First-principles data

* orthorhombic Pt₆Nb₂TaMg₃ (Cmmm): SevenNet-l3i5 (machine-learned potential) unit cell volume 399.8 Å³, number of formula units Z 2
* tetragonal Pt₅MgP (P4/mmm): DFT (PBEsol) conventional cell volume 104.7 Å³, number of formula units Z 1
* monoclinic Zn₃CdSO₃ (Pm): DFT (PBEsol) unit-cell volume (Z = 1) 117.9 Å³
* Gd12CuIn3O24 (R-3): DFT (r2SCAN) unit cell volume (hexagonal axes, Z = 3) 1770 Å³, volume per atom 14.75 Å³
* Lu4B2O9 (P21/c): PBE0 unit cell volume (Z = 4) 682.2 Å³
* B2 YSb: DFT (PBEsol) unit cell volume 52.64 Å³, number of formula units Z 1
* tetragonal AlLiS₂ (I4̄2d): DFT (r2SCAN) unit-cell volume 316.8 Å³, number of formula units Z 4
* SbGa3N2As2 (P3m1): DFT (PBEsol) conventional cell volume 134.8 Å³, number of atoms in the cell 8
* Sc4ZrCd5 (P4/mmm): hybrid DFT (HSE06) unit cell volume 219.5 Å³, number of formula units Z 1
* α-NaOH (Cmcm): r2SCAN+D3 unit cell volume 121.1 Å³, number of atoms in the cell 12
* Ba2OsAlSe6 (Fm-3m): DFT (PBEsol) unit cell volume (40 atoms) 980.1 Å³, volume per atom 24.50 Å³
* trigonal Ge₅Sn (P3m1): DFT (PBEsol) unit-cell volume 148.8 Å³, number of atoms in the cell 6